Simulation summary

Formula	Space group	Theory	Result
Sn<sub>2</sub>CuIn	P4/mmm, #123	MACE-MPA-0 (machine-learned potential)	unit cell volume 93.96 Å³; number of atoms in the cell 4; volume per atom 23.49 Å³
CaSnSe2	I41/amd	r²SCAN+rVV10	cell volume 1271 Å³; number of formula units Z 12
NaLuSe<sub>2</sub>	R-3m, #166	mBEEF	cell volume (hexagonal axes) 291.1 Å³; number of formula units Z 3; volume per atom 24.26 Å³
Cs<sub>2</sub>CaMgAs<sub>2</sub>	P-4m2, #115	DFT-r2SCAN	volume of the conventional unit cell 203.8 Å³; number of atoms in the cell 6